DFT results

FeRu4CoAl6 in Amm2 by v2-sregTM (remark: not the ground state) → total magnetization per formula unit 2.25 μ_B
ReRhCoSi in F-43m by DFT (PBEsol) (remark: another spin order may be lower) → total magnetization per formula unit 1.31 μ_B
TlBi2O2Cl5 in Cc by HSE06+D3 → total magnetization per formula unit 0.00 μ_B
CoMnSi in Pnma, No. 62 by hybrid DFT (HSE06) → total magnetization per formula unit 4.00 μ_B
Mg23HgZn8Te32 in P-42m by HSEsol → total magnetization per formula unit 0.00 μ_B
BeTiCl4 in Cmcm by r2SCAN+U+rVV10 → total magnetization per formula unit 0.00 μ_B
IrLu₁₅O₂₄ in R3̄, No. 148 by DFT (r2SCAN) → total magnetization per formula unit 0.00 μ_B
CoFe in Imma by DFT (PBEsol) → total magnetization per formula unit 4.33 μ_B
gold sesquioxide in Fdd2, No. 43 by DFT (PBE) → total magnetization per formula unit 0.00 μ_B
Cu2Sb-type diiron arsenide by DFT (PBE) (remark: other calculations of this phase find no net moment) → total magnetization per formula unit 3.35 μ_B
titanium oxynitrate in I4̄, No. 82 by r2SCAN+rVV10 → total magnetization per formula unit 0.00 μ_B
NbO₈TiZr₂ in Pmmm, No. 47 by DFT (PBE) (remark: doubtful: the run may have ended in a false, metastable or unconverged electronic or spin state) → total magnetization per formula unit 0.00 μ_B
CNb₂S MAX phase by DFT (PBEsol) → total magnetization per formula unit 0.00 μ_B
CrKSe₂ in R3̄m, No. 166 by DFT (PBEsol) → total magnetization per formula unit 3.0 μ_B
Hf2TiN in P63/mmc by DFT (r2SCAN) → total magnetization per formula unit 0.00 μ_B
F₄₈Ga₇ReTa₈ in P1, No. 1 by DFT (r2SCAN) (remark: the magnetic order is undecided) → total magnetization per formula unit 4.00 μ_B